Computed values

Calculations on Mn3Cr4O6F6 [I-43m] with PBE+U yield a volume of the conventional unit cell (Z = 2) of 595.5 Å³ and a volume per atom of 15.67 Å³.
Calculations on HgGaSe2 [I4/mcm] with DFT (PBEsol) yield a unit cell volume (Z = 4) of 368.6 Å³.
Calculations on orthorhombic Sr₃BaH₄P₄ [Imm2] with r2SCAN meta-GGA yield a cell volume V of 556.2 Å³ and a number of atoms in the cell of 24.
Calculations on orthorhombic MnFeB₂ [Amm2] with SevenNet-0 (machine-learned potential) yield a unit cell volume of 65.21 Å³ and a number of atoms in the cell of 8.
Calculations on orthorhombic ZnMg₂N₂ [Pnnm] with HSE06 hybrid DFT yield a unit cell volume of 129.9 Å³ and a number of atoms in the cell of 10.
Calculations on MnNi4 [Immm] with HSE06 hybrid DFT (remark: doubtful: it relaxed to a cell whose proportions differ from the given one's by over 8%) yield a cell volume V of 118.5 Å³, a number of atoms in the cell of 10 and a volume per atom of 11.85 Å³.
With PET-OMAD-S (machine-learned potential), we obtain for cubic Na [Im3̄m] a unit cell volume of 72.48 Å³ and a number of atoms in the cell of 2.
With r2SCAN meta-GGA, we obtain for trigonal Ir₃TeBr₇ [P3m1] a cell volume of 311.5 Å³ and a number of formula units Z of 1.
With r2SCAN meta-GGA, we obtain for tetragonal ZnRu₅Nb₄ [P4/mmm] a unit-cell volume of 153.2 Å³, a number of atoms in the cell of 10 and a volume per atom of 15.32 Å³.
With r2SCAN+rVV10, we obtain for orthorhombic MgLaI₅ [Cmcm] a unit cell volume of 1062 Å³, a number of formula units Z of 4 and a volume per atom of 37.94 Å³.
Calculations on Ni3RhSi4 [P21/m] with r2SCAN meta-GGA yield a volume of the unit cell (16 atoms) of 199.0 Å³.
Calculations on trigonal Ir₂SrO₆ [P3̄1m] with MACE-MPA-0 (machine-learned potential) yield a unit cell volume of 131.7 Å³, a number of atoms in the cell of 9 and a volume per atom of 14.63 Å³.